DFT results

Within r2SCAN+rVV10 with HSE06 band edges, the Mg_{In} defect in ZnInGeAs3 (Cm, no. 8) (at the allowed chemical potentials that minimize its formation energy) is found to have a defect formation energy E^f for a mid-gap Fermi level of 0.48 eV.
The Vac_{Te} defect in stannite Cu2CdSiTe4 (I-42m, no. 121) (at the allowed chemical potentials that minimize its formation energy) was studied in r2SCAN+rVV10 with HSE06 band edges, where its defect formation energy E^f for a mid-gap Fermi level equals 2.41 eV.
Within r2SCAN+rVV10 with HSE06 band edges, the Vac_{Ag} defect in Ag2HgSnTe3S (Cm, no. 8) (at the allowed chemical potentials that minimize its formation energy) is found to have a defect formation energy E^f for a mid-gap Fermi level of 0.31 eV.
Within r2SCAN with HSE06 band edges, the O_{i} defect in Li4SeO5 (C2/c, no. 15) (at the allowed chemical potentials that minimize its formation energy) is found to have a defect formation energy E^f for a mid-gap Fermi level of 2.87 eV.
Within r2SCAN with HSE06 band edges, N on S's site in KBi2CuS4 (Cmc21) (site 4a at 0 0.27 0.64, in the growth that favours it most) (remark: further charges may be stable) is found to have a defect formation energy E^f for a mid-gap Fermi level of 3.03 eV.
Within r2SCAN with HSE06 band edges, the Al_{Zr} defect in Y4Zr3O12 (P-1, no. 2) (at (0, 0, 0) on Wyckoff site 1a, growth optimized to form this defect) (remark: further charges may be stable) is found to have a defect formation energy E^f for a mid-gap Fermi level of 0.72 eV.
Interstitial Se in wurtzite MgSe (P63mc) (in the growth that favours it most) was studied in r2SCAN+rVV10 with HSE06 band edges, where its defect formation energy E^f for a mid-gap Fermi level equals 1.51 eV.
Within r2SCAN with HSE06 band edges, the Vac_{Cs} defect in Cs(NH3)NH2 (Pnma, no. 62) (in equilibrium with the host's decomposition products) (remark: further charges may be stable) is found to have a defect formation energy E^f for a mid-gap Fermi level of 1.76 eV.
Within r2SCAN with HSE06 band edges, the Sn_{In} defect in In3GaP4 (P-43m, no. 215) (at the allowed chemical potentials that minimize its formation energy) is found to have a defect formation energy E^f for a mid-gap Fermi level of -0.05 eV.
Within r2SCAN with HSE06 band edges, the Co_{Zn} defect in Zn2SiO4-II (at the allowed chemical potentials that minimize its formation energy) is found to have a defect formation energy E^f for a mid-gap Fermi level of 0.16 eV.
Si vacancy in Ca2TiSnSi2O10 (P-1) (in the growth that favours it most) was studied in r2SCAN with HSE06 band edges (remark: further charges may be stable), where its defect formation energy E^f for a mid-gap Fermi level equals 5.37 eV.
The Cu_{i} defect in MgCuP (Pnma, no. 62) (at the allowed chemical potentials that minimize its formation energy) was studied in r2SCAN with HSE06 band edges, where its defect formation energy E^f for a mid-gap Fermi level equals 2.06 eV.
The N_{Te} defect in Cu2ZnSiTeS3 (Cm, no. 8) (at the allowed chemical potentials that minimize its formation energy) was studied in r2SCAN with HSE06 band edges, where its defect formation energy E^f for a mid-gap Fermi level equals 2.36 eV.
F on O's site in YB3O6 (Ibam) (site 8j at 0.07 0.16 0, in the growth that favours it most) was studied in r2SCAN with HSE06 band edges, where its defect formation energy E^f for a mid-gap Fermi level equals 1.00 eV.
Within r2SCAN with HSE06 band edges, Zr on In's site in corundum-type In2O3 (R-3c) (in the growth that favours it most) (remark: Its formation energy is below zero at every Fermi level, so either the crystal takes up this defect in bulk, or a competing phase that would limit it isn't listed) is found to have a defect formation energy E^f for a mid-gap Fermi level of -1.54 eV.
The Cl_{Se} defect in PdSe (P42/mbc, no. 135) (8g (0.4, 0.9, 0.25), in the defect's most favourable growth limit) was studied in r2SCAN with HSE06 band edges (remark: further charges may be stable), where its defect formation energy E^f for a mid-gap Fermi level equals 0.36 eV.